Simulation summary

1. cubic CdSe (No. 216): a fit to the RPA's screening (on r²SCAN's bands) inverse screening length 1.17 Å⁻¹
2. Zn2La2O5 (No. 62): a fit to the RPA's screening (on r²SCAN's bands) inverse screening length 1.41 Å⁻¹
3. Al5Cu2Li3S10 (No. 33): a fit to the RPA's screening (on r²SCAN's bands) inverse screening length 1.24 Å⁻¹
4. InCd2CuS4 (No. 121): a fit to the RPA's screening (on r²SCAN's bands) inverse screening length 1.23 Å⁻¹